{"compound": "In8Al", "space_group": "I4/mmm", "method": "hybrid DFT (HSE06)", "calculated VBM–CBM gap [eV]": 0.0}
{"compound": "Au2SiSe3", "space_group": "Cmc21", "method": "PET-OMAD-S (machine-learned potential)", "bulk modulus B [GPa]": 18}
{"compound": "CuBS2", "space_group": "I-42d", "system": "neutral S vacancy, S-rich", "method": "DFT (r2SCAN)", "remark": "ends as Cu on S's site beside a vacancy of Cu", "unrelaxed E_form [eV]": 4.52, "change in net magnetisation [μ_B]": 0.0}
{"compound": "HfZr3Sn2N2", "space_group": "P3m1", "method": "DFT (r2SCAN)", "average partial charge on hafnium by Bader partitioning [e]": 1.60, "average partial charge on zirconium by Bader partitioning [e]": 1.47, "average partial charge on tin by Bader partitioning [e]": -1.02, "average partial charge on nitrogen by Bader partitioning [e]": -1.98}
{"compound": "BaCu2As2", "space_group": "P4/mmm", "method": "DFT (r2SCAN)", "bare plasma frequency ω_pl [eV]": 4.54, "v_F,rms [×10⁵ m/s]": 6.52, "ρ_0 × λ [×10⁻¹⁶ Ω m²]": 16.8, "min. plasma freq. [eV]": 4.10, "largest intraband plasma frequency [eV]": 4.74, "ρ × λ (best axis) [×10⁻¹⁶ Ω m²]": 15.4}
{"compound": "Ca2Zn4Al3", "space_group": "Cmce", "method": "DFT (r2SCAN)", "formation energy per atom [eV atom⁻¹]": -0.2}
{"compound": "Ba3Ta2S8", "space_group": "P2/m", "method": "r²SCAN+rVV10", "∂E_g/∂p [meV/GPa]": -67.0, "calculated band gap volume deformation potential [eV]": 3.17, "calculated direct band gap deformation potential ∂E_g,dir/∂ln V [eV]": 2.63, "bulk modulus [GPa]": 47.2}
{"compound": "Mg2NiCu", "space_group": "Fm-3m", "method": "DFT (r2SCAN)", "real part of the relative permittivity at 633 nm": -4.7, "imaginary part of the dielectric function at 633 nm": 20}
{"compound": "GaGeTe", "space_group": "R-3m", "system": "holes", "method": "HSE06 with spin–orbit coupling", "S at carrier concentration 1e+18 cm⁻³ and T = 600 K [μV/K]": 430, "S at carrier concentration 1e+19 cm⁻³ and T = 600 K [μV/K]": 240, "S at carrier concentration 1e+20 cm⁻³ and T = 600 K [μV/K]": 92}
{"compound": "potassium carbodiimide (K2CN2)", "space_group": "C2/m", "method": "PBEsol+D3(BJ)", "calculated VBM–CBM gap [eV]": 3.6}
{"compound": "Cu4TiGeSe3S3", "space_group": "Cm", "system": "1 + 1 superlattice", "method": "hybrid DFT (HSE06)", "calculated VBM–CBM gap [eV]": 0.9}
{"compound": "CrRePt6", "space_group": "P4/mmm", "method": "DFT (LDA)", "formation energy per atom [eV atom⁻¹]": -0.1}
{"compound": "K2LiAlH6", "space_group": "R-3m", "system": "free holes", "method": "HSE06 with spin–orbit coupling", "S at carrier concentration 1e+18 cm⁻³ and T = 900 K [μV/K]": 715, "S at carrier concentration 1e+19 cm⁻³ and T = 900 K [μV/K]": 516, "S at carrier concentration 1e+20 cm⁻³ and T = 900 K [μV/K]": 320, "S at carrier concentration 1e+21 cm⁻³ and T = 900 K [μV/K]": 139}
{"compound": "AgPtAsO6", "space_group": "P-31c", "method": "DFT (r2SCAN)", "phonon band center [cm⁻¹]": 379, "first-moment Debye temperature [K]": 727, "widest gap in the phonon density of states [cm⁻¹]": 54, "zero-point energy (ZPE) [meV atom⁻¹]": 70.5, "c_V(298 K) [J/g·K]": 0.351}
{"compound": "gold(III) iodide (AuI3)", "space_group": "P-1", "method": "r²SCAN+rVV10", "atomic volume [Å^3/atom]": 37}
{"compound": "Mg4HgS5", "space_group": "R3m", "system": "Hg vacancy", "method": "r²SCAN with HSE06 band edges", "remark": "further charges may be stable", "no. of unpaired e⁻ (charge +2)": 0.00, "no. of unpaired e⁻ (charge 0)": 0.00, "no. of unpaired e⁻ (charge -1)": 1, "no. of unpaired e⁻ (charge -2)": 0.00}
{"compound": "Y6Zn23", "space_group": "Fm-3m", "method": "DFT (r2SCAN)", "single-axis rms displacement u_rms (Y, 0 K) [angstrom]": 0.040, "single-axis rms displacement u_rms (Zn, 0 K) [angstrom]": 0.046}
{"compound": "wurtzite aluminum nitride", "space_group": "P6_3mc", "system": "N vacancy complexed with Si substituting for Al", "method": "hybrid DFT (HSE06)", "metastable E(+3/+2) - E_VBM [eV]": 0.47, "metastable E_CBM - E(+3/+2) [eV]": 5.13, "metastable E(−1/−2) - E_VBM [eV]": 5.20, "metastable E_CBM - E(−1/−2) [eV]": 0.40, "metastable E(−2/−3) - E_VBM [eV]": 5.15, "metastable E_CBM - E(−2/−3) [eV]": 0.44}
{"compound": "Rb2YbMgSb2", "space_group": "P-4m2", "method": "r²SCAN+rVV10", "V_zz at the Rb nucleus [×10²¹ V/m²]": -0.89, "asymmetry parameter η of the Rb EFG tensor": 0.13, "abs(C_Q) for Rb [MHz]": 2.88, "highest NQR transition frequency for Rb [MHz]": 1.45, "V_zz at the Mg nucleus [×10²¹ V/m²]": 0.77, "asymmetry parameter η of the Mg EFG tensor": 0.00}
{"compound": "Ti2TcO6", "space_group": "P-42_1m", "method": "r²SCAN+U", "calculated smallest direct gap [eV]": 1.03}
{"compound": "Ca2PdSi", "space_group": "R3m", "method": "r²SCAN+rVV10", "exfoliation energy [meV Å⁻²]": 44.8, "E_exfol/atom [meV atom⁻¹]": 171, "density of states D(E_F) of the free-standing layer [per eV per atom]": 0.49, "Φ_monolayer [eV]": 2.77, "layer height h from lowest to highest nucleus [angstrom]": 3.47}
{"compound": "Ag2Zr(SeO3)2F2", "space_group": "Cmce", "system": "Ag vacancy, site 8e at 0.25 0.23 0.25, in equilibrium with the phases into which the crystal would decompose", "method": "r²SCAN with HSE06 band edges", "remark": "further charges may be stable", "midgap formation energy [eV]": -0.25}
{"compound": "GaSnSe2", "space_group": "I4/mcm", "method": "r²SCAN+rVV10", "unscreened Drude plasma energy [eV]": 3.45, "minimum unscreened plasma energy over polarizations [eV]": 2.46, "first (lowest) plasmon energy [eV]": 16.47, "solar absorptance of an opaque sample [%]": 61, "luminous transmittance of a 10 nm thick film [%]": 56, "hyperbolic bandwidth [eV]": 0.81}
{"compound": "ZnAlON", "space_group": "Pca2_1", "method": "hybrid DFT (HSE06)", "calculated VBM–CBM gap [eV]": 3.7}